When Pd6Zn2Si [P-62m] is calculated with DFT (r2SCAN), the imaginary part of the dielectric constant due to interband transitions at 0.5 eV is 68, the imaginary part of the dielectric constant due to interband transitions at 0.75 eV is 45, the imaginary part of the dielectric constant due to interband transitions at 1 eV is 26, the imaginary part of the dielectric constant due to interband transitions at 1.25 eV is 22, the imaginary part of the dielectric constant due to interband transitions at 1.5 eV is 18 and the imaginary part of the dielectric constant due to interband transitions at 2 eV is 14. When hole-type charge carriers in orthorhombic La3BiO7 [Cmcm] is calculated with r2SCAN + SOC, the maximum S²σ/τ at 300 K is 7.9 ×10¹⁰ W/(m K² s), the maximum S²σ/τ at 600 K is 17 ×10¹⁰ W/(m K² s) and the maximum S²σ/τ at 900 K is 21 ×10¹⁰ W/(m K² s). When orthorhombic La8InGa2 [Immm] is calculated with DFT (r2SCAN), the width of the hyperbolic frequency range is 0.00 eV and the mean imaginary dielectric constant ε₂ due to interband transitions at wavelengths of 800 to 2500 nm is 51. When tetragonal HfNi2Si2 [I4/mmm] (partner: Cu(001)) is calculated with a learned potential, on a structure that it relaxed and DFT didn't, the MLIP work of adhesion Wad with Cu(001) (MLIP-relaxed structure, no DFT relaxation) is 3.41 J/m2.